First-principles data

Q: What does r2SCAN+rVV10 give for a-Hf₀.₄₉Ti₀.₂₃Zr₀.₁₆Sc₀.₁₂O₁.₉₄ (remark: a learned potential made the glass)?
A: The volumetric mass density is 6.99 g/cc.

Q: What does r²SCAN give for zinc-blende gallium(III) phosphide (temperature: 600)?
A: The highest principal lattice thermal conductivity (LTC) at 600 K from an r2SCAN phonon BTE calculation is 42.35 W m-1 K-1, the isotopically pure average lattice thermal conductivity at 600 K (r2SCAN, BTE) is 44.12 W m-1 K-1, the fractional four-phonon contribution to the inverse lifetime of heat-carrying phonons at 600 K from Boltzmann transport theory at the r2SCAN level is 27.3 %, the phonon mean-free-path at a normalised accumulated thermal conductivity of 0.5 at 600 K (Peierls–Boltzmann equation, r²SCAN) is 272.8 nm, the phononic thermal conductivity κph parallel to the crystallographic a axis at 600 K from the BTE at the r2SCAN level is 42.35 W m-1 K-1 and the r2SCAN lattice thermal conductivity κL in the b direction at 600 K from the phonon Boltzmann equation is 42.35 W m-1 K-1.

Q: What does PBE0@PBE give for a thin film exposing the (001) face of zirconium oxide (thickness ≈ 8 Å)?
A: The theoretical E_gap is 6.55 eV.

Q: What does r²SCAN give for diffusion of In-site Ca via In vacancies in bixbyite indium sesquioxide (4- charge state) (remark: The guest and the vacancy have formal charges of one sign, so they may repel, and be kept together only by the definition)?
A: The 3D migration barrier is 2.12 eV and the highest transition state energy for dopant hopping is 1.84 eV.

Q: What does r²SCAN give for monoclinic silver pyrosilicate [No. 4]?
A: The average partial charge on silver by Bader partitioning is 0.61 e, the average partial charge on silicon by Bader partitioning is 3.30 e and the average partial charge on oxygen by Bader partitioning is -1.47 e.

Q: What does r²SCAN give for triclinic Mo₄AlRb₅O₁₆ [No. 1]?
A: The principal EFG component Vzz at the Al site is -1.53 ×10²¹ V/m², the asymmetry parameter η of the Al EFG tensor is 0.23, the abs(CQ) for Al is 5.41 MHz and the position of the highest-frequency peak in the aluminum NQR spectrum is 1.61 MHz.

Task: estimate the r2SCAN+rVV10 with HSE06 band edges result for Se vacancy in ScSiSe3 [R-3] (in the growth that favours it most).
Answer: defect formation enthalpy with the Fermi energy at midgap 2.40 eV

Q: What does r2SCAN+SOC give for trigonal Bi₂SrO₆ [No. 162]?
A: The energy separation of the spin-split valence bands is 0.00 meV, the spin-splitting parameter α of the valence band is 0.00 eV Å, the SOC-induced conduction-band spin splitting is 0.00 meV and the k-linear conduction-band spin-splitting coefficient is 0.00 eV Å.

Q: What does r²SCAN give for hexagonal SnZr₄MgC₂ [No. 187]?
A: The real part of the dielectric constant at a wavelength of 633 nm is -1.2 and the dielectric loss factor ε″ at 633 nm wavelength is 14.

Q: What does HSE06 give for pyrochlore dysprosium titanate (remark: 4f levels left out)?
A: The theoretical E_gap is 4.50 eV.

Task: estimate the PBEsol result for rhombohedral ordered HgSe₀.₄Te₀.₆ [No. 160] (-0.75% axial strain in the [1-100] direction).
Answer: lowest Γ-point phonon frequency excluding acoustic modes (imaginary reported as negative) 15.93 cm^-1

Q: What does r²SCAN give for orthorhombic InAu₃Ca₂ [No. 69]?
A: The DOS at EF is 0.46 per eV per atom.

Q: What does r²SCAN give for monoclinic ScCuAs₂O₇ [No. 5]?
A: The average partial charge on copper by Bader partitioning is 0.83 e, the average partial charge on scandium by Bader partitioning is 2.18 e, the average partial charge on arsenic by Bader partitioning is 2.85 e and the average partial charge on oxygen by Bader partitioning is -1.25 e.

Q: What does r2SCAN+rVV10 give for Cs4ZnBi2 [C2221]?
A: The abs(CQ) for Bi is 290 MHz and the position of the highest-frequency peak in the bismuth NQR spectrum is 47.3 MHz.

Task: estimate the r²SCAN result for InAl4Sb5 [I-4m2] (-0.8% biaxial strain in the (001) plane).
Answer: V/N 30.3 A^3/atom

Task: estimate the PBEsol result for trigonal CdYCsBr₆ [No. 149].
Answer: V/N 39.6 A^3/atom

Task: estimate the PBEsol result for rhombohedral cadmium cyanamide [No. 166] (+1.5% shear, axes [0001] and [11-20]) (remark: without LO-TO splitting).
Answer: highest-frequency Γ mode without LO–TO splitting 2052 cm^-1

Task: estimate the r2SCAN+SOC result for monoclinic NiNb₂Se₂S₄ [No. 12] (remark: The undoped crystal's own electrons and holes change the coefficient by 10 μV/K or more up to 10²¹ per cm³ at 300 K, up to 10²¹ at 600 K and up to 10²¹ at 900 K, and the second set's often at heavier doping and lower temperature too. Those values, of which some even have their sign reversed, hang on the overlap, and on giving electrons and holes the same relaxation time. r2SCAN can close a real gap. HSE06 gives these bands no gap).
Answer: Seebeck coefficient S of the undoped material in its most conductive direction at 300 K -5 uV/K, Seebeck coefficient S of the undoped material in its most conductive direction at 600 K -12 uV/K, Seebeck coefficient S of the undoped material in its most conductive direction at 900 K -16 uV/K, Seebeck coeff. (intrinsic, 2nd most conductive direction, 300 K) -5 uV/K, Seebeck coeff. (intrinsic, 2nd most conductive direction, 600 K) -15 uV/K and Seebeck coeff. (intrinsic, 2nd most conductive direction, 900 K) -19 uV/K

Q: What does HSE06 give for a Zr-on-Sc substitution in orthorhombic yttrium scandate [No. 73] (Wyckoff 8c, x = 0.46, y = 0, z = 0.25)?
A: The zero-phonon line for hole capture in charge state 0 is 4.93 eV, the dFC (hole capture, initial charge state 0) is 1.34 eV, the average phonon energy ⟨ħω⟩ for hole trapping at a defect of charge 0 is 56 meV, the lower-bound Huang-Rhys factor for capture of a hole by the defect with charge 0 is 24.1, the classical nonradiative hole-trapping barrier (defect charge 0 before capture) is 2.42 eV and the peak emission energy Eem for hole capture at charge 0 (if radiative) is 3.60 eV.

Q: What does r2SCAN+rVV10 give for triclinic C₁₅H₂₀O₃ [No. 2]?
A: The splitting of the top two valence bands is 0.21 eV.

Q: What does r²SCAN give for tetragonal Mn₂Ge [No. 129]?
A: The crystal density is 6.86 g/cc, the cohesive energy is 3.63 eV per atom and the electronic DOS g(EF) is 0.431 per eV per atom.

Task: estimate the PET-OMat-S (machine-learned potential) result for monoclinic RuMnAs₂P₂ [No. 3] (2/2 superlattice).
Answer: V/N 15.2 A^3/atom

Q: What does HSE06 give for orthorhombic zinc silicon nitride (+4.5% shear, axes [001] and [100])?
A: The average electron effective mass is 0.35 mₑ.

Task: estimate the r2SCAN+U+rVV10 result for monoclinic Fe₂CdRbCl₈ [No. 12].
Answer: Cd 4d partial density of states at the Fermi level per eV per Cd atom 0.010, Fe 3d partial density of states at the Fermi level per eV per Fe atom 3.29 and Cl 3p partial density of states at the Fermi level per eV per Cl atom 0.18